Q: What does DFT (PBEsol) give for BeZnSi2Sb3P in P1?
A: The average bond length from Sb to its 4 closest atoms is 2.548 Å.